DFT results

At the derived from HSE06, and from the study of self-trapping (r2SCAN+rVV10, with the carrier's self-interaction removed), with any spin-orbit correction level, K2H(CN) (R3m) shows a calculated bandgap with any SOC correction, minus the depth of the hole polaron level of 0.66 eV.